Q: What does r²SCAN give for Ta3AsTe3 (space group P63/m, No. 176)?
A: The total magnetic moment per atom is 0.00 μB per atom.

Task: estimate the r²SCAN result for CdPt3O7 (space group R-3, No. 148).
Answer: total magnetic moment per atom 0.00 μB per atom

Q: What does r²SCAN give for Ba3(O2)4 (space group I4/mmm, No. 139) (remark: the magnetic order is undecided)?
A: The total magnetic moment per atom is 0.00 μB per atom.

Q: What does r2SCANh give for BiGa26N27 (space group Fm-3m, No. 225)?
A: The total magnetic moment per atom is 0.00 μB per atom.

Task: estimate the r²SCAN result for a sheet of americium oxychloride.
Answer: total magnetic moment per atom 2.00 μB per atom

Task: estimate the BLYP result for NaV2O5 (space group Pmmn, No. 59) (remark: in its own antiferromagnetic order).
Answer: total magnetic moment per atom 0.00 μB per atom

Q: What does r2SCAN+rVV10 give for NaAsSe2 (space group Cc, No. 9)?
A: The total magnetic moment per atom is 0.00 μB per atom.

Q: What does r2SCAN+rVV10 give for Fr3MnH5 (space group I4/mcm, No. 140)?
A: The total magnetic moment per atom is 0.00 μB per atom.